formula & symmetry & functional & result \\
\hline
LaCuOTe & P4/nmm & DFT (PBE) & volume of the conventional unit cell (8 atoms) 165.5 Å³ \\
Na$_{4}$SnSb$_{3}$ & Pmm2 & DFT (PBE) & unit cell volume (Z = 1) 218.2 Å³ \\
Nb$_{2}$CN & P3m1 & r2SCAN meta-GGA & unit cell volume 54.56 Å³; number of formula units Z 1 \\
Sr$_{2}$NI & R$\bar{3}$m & PBEsol+D3(BJ) & unit cell volume (hexagonal axes, 12 atoms) 301.7 Å³; volume per atom 25.14 Å³ \\